GGA-PBE gives CaMgTe4 (P21/c) a unit cell volume (Z = 2) of 396.6 Å³.

PET-OMat-S (machine-learned potential) predicts that Sc4Au3In (No. 166) has a unit cell volume (hexagonal axes) of 491.3 Å³ and a number of formula units Z of 3.

PET-MAD-S 1.6 (machine-learned potential) gives Ta2ZrN3 (No. 194) a unit cell volume (Z = 2) of 135.9 Å³.

GGA-PBEsol gives Ag2VPO6 (No. 12) a unit cell volume of 487.7 Å³ and a number of formula units Z of 4.